First-principles data

formula  symmetry  functional  remark  result
LiMoSbO6  Pbcn  r2SCAN  -  total moment μ_tot 0.00 μB per formula unit
monoclinic Cr4Ca3SrO12  Pm  r2SCAN  -  magnetic moment 0.02 μB per formula unit
orthorhombic Pd4Fe3Na  Pmmm  r2SCAN  -  net moment 11.03 μB/formula unit
tetragonal TaSc4N5  I4/m  r2SCAN  -  total magnetic moment 0.00 μB/formula unit
rhombohedral Fe5Nb4Si3  R-3m  r2SCAN  -  magnetic moment per formula unit 0.00 μB
NiAlF5  C2/m  r2SCAN  -  total spin moment per formula unit 0.00 μB
Ag2SiF8  C2/m  r2SCAN  -  magnetic moment 0.00 μB/formula unit
tetragonal IrFe4  I4/m  PBEsol  -  net magnetic moment 10.24 μB/formula unit
monoclinic HfCu2Se3  C2/m  HSE06  -  total spin moment 0.00 μB per formula unit
Mg3BeGa5  Pnma  r2SCAN  -  total magnetic moment 0.00 μB/formula unit
monoclinic GaScO3  C2/m  HSE06  -  net magnetic moment 0.00 μB/formula unit
orthorhombic Ni3Hf2P3  Pnma  r2SCAN  -  total magnetic moment 0.00 μB per formula unit
rhombohedral TiNiLa2O6  R-3  r²SCAN+U  -  net magnetic moment 0.00 μB per formula unit
Cd2Zn2TeSe3  C2  HSEsol  -  net magnetic moment 0.00 μB per formula unit
cubic PtRhMnSc  F-43m  r2SCAN  -  magnetic moment 4.88 μB/formula unit
orthorhombic SnFeF7  Cmc2_1  PBE  -  total magnetic moment 0.00 μB per formula unit
MnFe6  C2/m  HSE06  not the ground state; doubtful: it relaxed to a cell whose proportions differ from the given one's by over 8%  total magnetic moment per formula unit 22.03 μB
tetragonal Cu3Ti  P4/mmm  LDA  doubtful  total moment μ_tot 0.00 μB per formula unit
tetragonal Mn3B2  P4/mbm  EV93  -  total magnetic moment 4.44 μB/formula unit
InSn2Sb  R3m  r²SCAN+rVV10  -  total spin moment 0.00 μB/formula unit
rhombohedral AlCo3Ni3Ru  R3m  r2SCAN  another spin order may be lower  total spin moment per formula unit 8.03 μB
Sr3PbSe4  I4/mmm  r²SCAN+rVV10  -  magnetic moment per formula unit 0.00 μB
γ′-Co3Ti  -  PBE  doubtful  total spin moment per formula unit 2.62 μB
monoclinic TaBi2O5  P2/c  r²SCAN+rVV10  -  total spin moment per formula unit 0.00 μB
tetragonal Co3Pd  P4/mmm  PBEsol  another spin order may be lower  net moment 5.55 μB/formula unit
Rb3Sb2Cl9  Pnma  r²SCAN+rVV10  -  magnetic moment per formula unit 0.00 μB
VPd5  Cmmm  WC  other calculations of this phase find no net moment  total magnetic moment 0.87 μB/formula unit
monoclinic Ti4Be4Pb2Sr3O17  C2  r2SCAN  -  total magnetic moment per formula unit 0.00 μB
tetragonal PbCdNiFe  P4mm  LDA  another spin order may be lower  total spin moment 2.71 μB/formula unit
triclinic Hg5O3Br  P-1  r²SCAN+rVV10  -  magnetic moment per formula unit 0.00 μB
Ca4CdS5  R3m  r2SCAN  -  total magnetic moment 0.00 μB/formula unit
rhombohedral KZn2BO3Br2  R32  r2SCAN  -  net magnetic moment per f.u. 0.00 μB